| Compound | Space group | Case | Functional | Remark | Result |
|---|---|---|---|---|---|
| amorphous LaAlO3 | - | nitrogen in an interstitial position (N_i) | HSE06 | this method failed its lab check; a learned potential made the glass | standard deviation over sites of the transition level above valence band (+1/0) 0.46 eV; standard deviation over sites of the transition level above valence band (0/-1) 0.35 eV; standard deviation over sites of the transition level above valence band (-1/-2) 0.37 eV; standard deviation over sites of the transition level above valence band (-2/-3) 0.26 eV; standard deviation over sites of the transition level above valence band (+1/-1) 0.24 eV; standard deviation over sites of the transition level above valence band (-1/-3) 0.21 eV |
| ZnLa6Se5 | C2/m, monoclinic | - | r2SCAN+rVV10 | - | formation energy -1.93 eV per atom |
| CdC6O4Cl2·3H2O | C2/c, monoclinic | conduction-band electrons | r2SCAN+SOC | The undoped crystal's own electrons and holes change the coefficient by 10 μV/K or more up to 10¹⁸ per cm³ at 900 K, and the second set's often at heavier doping and lower temperature too. Those values hang on the gap, and on giving electrons and holes the same relaxation time. r2SCAN usually makes a gap too narrow. HSE06 gives these bands a gap of 2.11 eV; The electrons are so heavy that they may hop rather than move in bands, which the calculation assumes | Seebeck coefficient at 600 K (doping 1e+18 per cm³) -728 μV/K; Seebeck coefficient at 600 K (doping 1e+19 per cm³) -530 μV/K; Seebeck coefficient at 600 K (doping 1e+20 per cm³) -331 μV/K; Seebeck coefficient at 600 K (doping 1e+21 per cm³) -128 μV/K |
| BaBe2MnF8 | C2/m | - | r2SCAN+U | - | energy above hull 36 meV/atom; density 3.56 g/cm³ |
| CAs2O5 | P1, triclinic | - | r2SCAN+rVV10 | - | hole mass (at 9° from [1−10]) 0.78 m_e; hole mass (at 14° from [110]) 5.4 m_e |
| C9H14N4NiS4 | P-1, triclinic | - | r2SCAN+rVV10 | - | mean Bader charge (Ni) 0.74 e; mean Bader charge (C) 0.19 e; mean Bader charge (N) -0.86 e; mean Bader charge (H) 0.07 e; mean Bader charge (S) 0.00 e |
| BaNd2Mn2O7 | I4/mmm | - | r2SCAN+U | - | states at the Fermi level per eV per atom of its element (Ba 5d) 0.002; states at the Fermi level per eV per atom of its element (Nd 5d) 0.007; states at the Fermi level per eV per atom of its element (Mn 3d) 0.23; states at the Fermi level per eV per atom of its element (O 2p) 0.058 |
| RhHf6Se2 | P-62m, hexagonal | - | r²SCAN | - | interband ε2 (0.5 eV) 51; interband ε2 (0.75 eV) 48; interband ε2 (1 eV) 39; interband ε2 (1.25 eV) 29; interband ε2 (1.5 eV) 35; interband ε2 (2 eV) 23 |